| Formula | Space group | Case | Functional | Result |
|---|---|---|---|---|
| Cl3CsLiTl | No. 11 | - | HSE06 hybrid DFT | theoretical E_gap 4.71 eV |
| ordered Mg0.75Hg0.25O | No. 65 | substitutional F on the O site (FO), Wyckoff site 4h, x = 0.22, y = 0, z = 0.5 | r²SCAN with HSE06 band edges | E_CBM - E(0/+) 0.01 eV |